Computed values

crystal & space group & method & result \\
\hline
GaAgAuSc & F$\bar{4}$3m & DFT (PBEsol) & volume of the unit cell (Z = 4) 274.4 Å³; volume per atom 17.15 Å³ \\
Ga$_2$PtRu & Fm$\bar{3}$m & TM & unit cell volume 222.0 Å³; number of formula units Z 4 \\
Ga$_3$NAs$_2$ & Imm2 & HISS & cell volume V 215.6 Å³; number of atoms in the cell 12 \\
InZn$_2$PN$_4$ & Pmn2$_1$ & HSE06 hybrid DFT & unit cell volume 184.2 Å³; number of formula units Z 2; volume per atom 11.51 Å³ \\
Ga4PAs3 & Cm & DFT-LDA & volume of the unit cell 347.5 Å³; number of formula units Z 2 \\
Cs$_2$WO$_3$F$_4$ & P1 & r2SCAN+rVV10 & cell volume V 178.4 Å³; number of formula units Z 1; volume per atom 17.84 Å³ \\
CaPbTe2 & R-3m & MS1 & conventional cell volume (hexagonal axes) 409.0 Å³; number of atoms in the cell 12 \\
Li2CeUF8 & I-4 & r2SCAN+U & cell volume (24 atoms) 325.0 Å³ \\
Cd$_5$SSe$_2$Te$_2$ & R3m & PET-OMat-S (machine-learned potential) & unit-cell volume (hexagonal axes) 771.0 Å³; number of formula units Z 3 \\
B6O & R-3m & PET-MAD-S 1.6 (machine-learned potential) & unit cell volume (hexagonal axes, Z = 6) 305.1 Å³ \\
ZnPb$_4$TeSe$_4$ & I4/m & PET-OMAD-S (machine-learned potential) & conventional cell volume (Z = 2) 544.4 Å³; volume per atom 27.22 Å³ \\
TaLaN$_3$ & P2$_1$/c & r2SCAN meta-GGA & cell volume (20 atoms) 273.4 Å³ \\